DFT results

Formula	Symmetry	System	Functional	Result	experiment
Mg2C3	Pnnm	-1% biaxial strain in the (001) plane	HSE06+BSE	binding energy of the lowest direct exciton 0.699 eV; energy of the lowest bright exciton 3.050 eV; refractive index at 589 nm with excitons 2.603	-
TlScF6	R-3	at 20 GPa	HSE06+BSE	binding energy of the lowest direct exciton 1.135 eV; energy of the lowest bright exciton 5.534 eV; refractive index at 589 nm with excitons 1.756	-
orthorhombic Br5CsMgRb2	Immm	-	HSE06+BSE	binding energy of the lowest direct exciton 0.676 eV; refractive index at 589 nm with excitons 1.825	-
tetragonal AsO5Ta	P4/nmm	-	HSE06+BSE	binding energy of the lowest direct exciton 0.821 eV; energy of the lowest bright exciton 5.189 eV; refractive index at 589 nm with excitons 2.092	-
triclinic C6H7FO3	P1	-	HSE06+BSE	binding energy of the lowest direct exciton 2.480 eV; energy of the lowest bright exciton 5.890 eV; refractive index at 589 nm with excitons 1.647	-
monoclinic As2CaO8Sn	C2/m	-	HSE06+BSE	binding energy of the lowest direct exciton 0.713 eV; energy of the lowest bright exciton 3.734 eV; refractive index at 589 nm with excitons 1.816	-
scheelite-type CaMoO4	I41/a	+2% biaxial strain in the (001) plane, other dimensions held	HSE06+BSE	binding energy of the lowest direct exciton 1.467 eV; energy of the lowest bright exciton 3.785 eV; refractive index at 589 nm with excitons 2.084	unstrained CaMoO4 (powellite, tetragonal, I41/a): refractive index 1.974 (at 589 nm)
LiCN	Pnma	+1.2% shear strain between [001] and [010]	HSE06+BSE	binding energy of the lowest direct exciton 3.440 eV; energy of the lowest bright exciton 3.962 eV; refractive index at 589 nm with excitons 1.516	-
B-O5Ta2	C2/c	+2.25% uniaxial strain along [100]	G0W0+BSE	binding energy of the lowest direct exciton 0.428 eV; energy of the lowest bright exciton 4.258 eV; refractive index at 589 nm with excitons 2.429	unstrained O5Ta2 (phase not stated): refractive index 2.24 (single crystal, at 514.5 nm)
orthorhombic ClGeH3	Cmc21	at 3 GPa	G0W0+BSE	binding energy of the lowest direct exciton 0.766 eV; energy of the lowest bright exciton 6.949 eV; refractive index at 589 nm with excitons 1.854	-
geikielite (MgTiO3)	R-3	+3% biaxial strain in the (11-20) plane, other dimensions held	HSE06+BSE	binding energy of the lowest direct exciton 0.929 eV; energy of the lowest bright exciton 4.250 eV; refractive index at 589 nm with excitons 2.224	unstrained MgTiO3 (geikielite (hexagonal), R-3): refractive index 2.19 (mean index)
CO2	Pbcn	at 1 GPa	HSE06+BSE	binding energy of the lowest direct exciton 4.282 eV; refractive index at 589 nm with excitons 1.538	CO2 (cubic) at ambient pressure: refractive index 1.4 (at 589 nm, solid CO2)
BaMgB2O5	C2	+1% biaxial strain in the (100) plane, other dimensions held	HSE06+BSE	binding energy of the lowest direct exciton 0.918 eV; energy of the lowest bright exciton 5.418 eV; refractive index at 589 nm with excitons 1.740	-
trigonal AgCl6CsSn	P312	+4.5% shear strain between [11-20] and [1-100]	G0W0+BSE	binding energy of the lowest direct exciton 1.524 eV; refractive index at 589 nm with excitons 1.664	-
tetragonal Hf3O8Si	I-42m	-	HSE06+BSE	binding energy of the lowest direct exciton 0.806 eV; energy of the lowest bright exciton 6.093 eV; refractive index at 589 nm with excitons 2.118	-
tetragonal C2HgN2	I-42d	-	HSE06+BSE	binding energy of the lowest direct exciton 1.604 eV; energy of the lowest bright exciton 5.126 eV; refractive index at 589 nm with excitons 1.739	refractive index 1.645 (at 589 nm, 298 K)
tetragonal Ca2GaNbO6	I4/m	-	HSE06+BSE	binding energy of the lowest direct exciton 0.931 eV; energy of the lowest bright exciton 4.733 eV; refractive index at 589 nm with excitons 2.204	-
rhombohedral F6HgSi	R-3	-	HSE06+BSE	binding energy of the lowest direct exciton 1.818 eV; refractive index at 589 nm with excitons 1.602	-
rhombohedral CaCl6Li2Pb	R3	-	HSE06+BSE	binding energy of the lowest direct exciton 0.847 eV; energy of the lowest bright exciton 4.474 eV; refractive index at 589 nm with excitons 2.045	-
monoclinic ordered Cs0.5Rb0.5SnF3	Pm	on the lattice of CsRbGe2F6	G0W0+BSE	binding energy of the lowest direct exciton 1.010 eV; energy of the lowest bright exciton 3.122 eV; refractive index at 589 nm with excitons 1.901	-
monoclinic BrClH2Na4O2	Pm	-3% uniaxial strain along [010]	HSE06+BSE	binding energy of the lowest direct exciton 0.779 eV; energy of the lowest bright exciton 3.906 eV; refractive index at 589 nm with excitons 1.771	-
monoclinic Ge2O6Zr	Cm	-	HSE06+BSE	binding energy of the lowest direct exciton 0.726 eV; energy of the lowest bright exciton 4.955 eV; refractive index at 589 nm with excitons 2.121	-
SrHfV2O8	C2/m	+1.5% uniaxial strain along [001]	HSE06+BSE	binding energy of the lowest direct exciton 1.363 eV; energy of the lowest bright exciton 3.449 eV; refractive index at 589 nm with excitons 2.031	-
monoclinic C6H5NO3	P21/m	at 1 GPa	HSE06+BSE	binding energy of the lowest direct exciton 1.811 eV; energy of the lowest bright exciton 2.638 eV	-
C4H12F4O2Se2Sn2	P-1	-	HSE06+BSE	binding energy of the lowest direct exciton 1.696 eV; energy of the lowest bright exciton 3.344 eV; refractive index at 589 nm with excitons 1.933	-